Q: What does r²SCAN give for monoclinic Hf$_5$In$_2$ (space group C2/m)?
A: The mean Bader basin volume (Hf) is 20.3 Å³ and the mean Bader basin volume (In) is 25.8 Å³.

Q: What does r²SCAN give for Zr6CrAl2 (space group P-62m)?
A: The mean Bader basin volume (Zr) is 19.1 Å³, the mean Bader basin volume (Cr) is 22.7 Å³ and the mean Bader basin volume (Al) is 25.5 Å³.

Task: estimate the r²SCAN result for orthorhombic CaPtAl$_3$ (space group Pnma).
Answer: mean Bader basin volume (Ca) 14.6 Å³, mean Bader basin volume (Pt) 39.0 Å³ and mean Bader basin volume (Al) 14.4 Å³

Task: estimate the r2SCAN+rVV10 result for orthorhombic MnSn$_3$Se$_4$ (space group Cmmm).
Answer: mean Bader basin volume (Mn) 13.8 Å³, mean Bader basin volume (Sn) 22.9 Å³ and mean Bader basin volume (Se) 29.5 Å³